Q: What does HSE06 give for Co4ZnGa3 in R-3m?
A: The conventional cell volume (hexagonal axes, 24 atoms) is 274.4 Å³.

Q: What does r²SCAN give for KLaNb2O6 in I-42m?
A: The conventional cell volume (20 atoms) is 260.1 Å³.

Q: What does r²SCAN give for InCoGaF6 in C2?
A: The conventional cell volume (18 atoms) is 286.9 Å³.

Task: estimate the r²SCAN result for Co2BeSi in P4/mmm.
Answer: conventional cell volume (Z = 1) 37.60 Å³

Q: What does r2SCAN+D4 give for tungstenite (WS2) in P6_3/mmc?
A: The conventional cell volume (Z = 2) is 109.3 Å³.

Task: estimate the r²SCAN result for Ca3MgAl3Ge2 in P-62m.
Answer: conventional cell volume 198.7 Å³ and number of formula units Z 1

Task: estimate the r2SCAN+rVV10 result for KBaBiTe in P21/m.
Answer: conventional cell volume 307.7 Å³, number of formula units Z 2 and volume per atom 38.46 Å³

Q: What does PBE+D3(BJ) give for MoPI in P6_3mc?
A: The conventional cell volume (Z = 2) is 119.3 Å³.

Q: What does r2SCAN+rVV10 give for C18H10Br2N2O4 in P21/c?
A: The conventional cell volume (Z = 2) is 758.9 Å³ and the volume per atom is 10.54 Å³.

Task: estimate the LDA result for PbCdI4 in R-3m.
Answer: conventional cell volume (hexagonal axes) 657.4 Å³ and number of formula units Z 3

Q: What does r2SCAN+D3(BJ) give for InSc3SeTe5 in R3m?
A: The conventional cell volume (hexagonal axes, 30 atoms) is 878.3 Å³ and the volume per atom is 29.28 Å³.

Q: What does PBEsol give for Y2Ge2O7 in P2_1/m?
A: The conventional cell volume is 298.8 Å³ and the number of atoms in the cell is 22.

Task: estimate the r²SCAN result for Pb4(BO3)2(SO4) in P2_1/c.
Answer: conventional cell volume (68 atoms) 1002 Å³ and volume per atom 14.73 Å³

Task: estimate the HSE06 result for LaPtNiGa in R3m.
Answer: conventional cell volume (hexagonal axes, Z = 3) 236.6 Å³

Q: What does r2SCAN+D3(BJ) give for TiNb3S8 in C2/m?
A: The conventional cell volume is 462.3 Å³ and the number of formula units Z is 2.

Task: estimate the r²SCAN result for KGaS2 in I4/mcm.
Answer: conventional cell volume 371.7 Å³, number of formula units Z 4 and volume per atom 23.23 Å³

Task: estimate the SOGGA result for TiTaMoAl in F-43m.
Answer: conventional cell volume (16 atoms) 254.6 Å³

Q: What does SG4 give for La2Cs2SeSTe2 in Pm?
A: The conventional cell volume is 297.2 Å³, the number of formula units Z is 1 and the volume per atom is 37.15 Å³.

Task: estimate the EAM (force field) result for TaW5 in C2/m.
Answer: conventional cell volume 193.6 Å³, number of formula units Z 2 and volume per atom 16.13 Å³

Q: What does PBEsol give for Ba2GaAl in R3m?
A: The conventional cell volume (hexagonal axes) is 460.6 Å³ and the number of atoms in the cell is 12.

Q: What does HSEsol give for Rb2CuSb in C2/m?
A: The conventional cell volume is 1165 Å³ and the number of formula units Z is 8.

Q: What does MS2 give for Sr2InSi in Amm2?
A: The conventional cell volume is 254.1 Å³ and the number of atoms in the cell is 8.

Q: What does r²SCAN give for cubic K2Sn2O3?
A: The conventional cell volume is 584.6 Å³ and the number of atoms in the cell is 28.

Task: estimate the vdW-DF-cx result for beta-SrHN.
Answer: conventional cell volume 163.3 Å³, number of formula units Z 4 and volume per atom 13.61 Å³